First-principles data

zinc-blende ZnSe, diffusion of interstitial Na, 1+ charge state; RPA+ on HSE06's orbitals (remark: this method missed its lab check); ΔEm for three-dimensional migration: 0.95 eV
Al2O3 [C2/m], Y migration by the vacancy mechanism, θ-phase, on Al's site, paired with a vacancy of Al, charge -3; HSE06; migration barrier height along [0 1 0]: 2.98 eV
Sc5Ge2Te2 [Cmce], V_Sc migration, path: the easiest; r²SCAN on a learned potential's paths; diffusion energy barrier: 1.70 eV
InGaAs2, Cr migration by the interstitial mechanism, ordered zinc-blende, charge +1, unpaired electrons: 5; RPA+ on HSE06's orbitals (remark: The program warned of gap_may_close); barrier height for (0 0 1) in-plane migration: 0.41 eV
orthorhombic disilicon dinitride oxide, diffusion of interstitial Cu, 1+ charge state; CCSD(T) embedded in RPA+ (remark: this method missed its lab check); E_mig for diffusion along [0 0 1]: 0.33 eV
HfSiO4, S migration by the vacancy mechanism, zircon-type, on O's site, paired with a vacancy of O, charge +2; CCSD(T) embedded in RPA+ (remark: this method missed its lab check); ΔEm for three-dimensional migration: 2.51 eV
polar orthorhombic hafnium oxide, diffusion of interstitial H, 1+ charge state; r²SCAN (remark: this method missed its lab check); E_mig for diffusion along [0 0 1]: 0.82 eV
BAs [F-43m], Sn migration by the interstitial mechanism, zinc-blende, charge +2; r²SCAN (remark: r2SCAN's barrier changed by +1.13 eV from the smaller supercell to the larger, so it may not be converged in the cell's size; In r2SCAN the search met a form with two or more host atoms on other elements' sites, 2.9 eV under the path's top); ΔEm for 3D migration: 3.09 eV
monoclinic zirconia, diffusion of O-site N via O vacancies, 1- charge state; RPA+ on HSE06's orbitals (remark: this method missed its lab check); E_mig for diffusion along [0 1 0]: 2.85 eV
rutile germanium dioxide, diffusion of interstitial P, 5+ charge state; CCSD(T) embedded in RPA+ (remark: r2SCAN's barrier changed by +0.40 eV from the smaller supercell to the larger, so it may not be converged in the cell's size; r2SCAN's value in the smaller cell, where this and the later corrections are taken, differs from the larger cell's by 0.40 eV; this method missed its lab check); E_mig for diffusion along [0 0 1]: 1.72 eV
4H-silicon carbide, diffusion of interstitial P, 1- charge state; RPA+ on r²SCAN's orbitals (remark: this method missed its lab check); barrier height for (0 0 1) in-plane migration: 1.32 eV
TiO2, Cu migration by the interstitial mechanism, anatase, charge +1; HSE06 (remark: this method missed its lab check); ΔEm for three-dimensional migration: 0.57 eV